Computed values

lanthanum copper oxytelluride (LaCuOTe) (space group P4/nmm), gap: HSE06, wavelength: 589, thickness: 500 by an independent-particle absorption spectrum with spin-orbit coupling (r2SCAN, with HSE06's shift) -> calculated absorption onset relative to the band gap with spin–orbit coupling 0.28 eV, SOC-included refractive index at a wavelength of 589 nm 3.02, double refraction at a wavelength of 589 nm with spin-orbit effects included 0.159